r²SCAN predicts that MnIrPd6 (Fm-3m, #225) has an energy above hull of 58 meV/atom, a cohesive energy of 4.51 eV/atom, a states at Fermi level of 1.09 per eV per atom, an unenhanced Sommerfeld coefficient of 20.48 mJ/(mol K²), a density of 12.46 g/cm³ and a formation energy with spin-orbit coupling of -0.147 eV/atom.

PBEsol+DMFT predicts that MnFe3Si4 (R3, #146) ((0001) in-plane biaxial strain of +0.8%) has an electronic heat capacity coefficient γ of 29.528 mJ/(mol K²).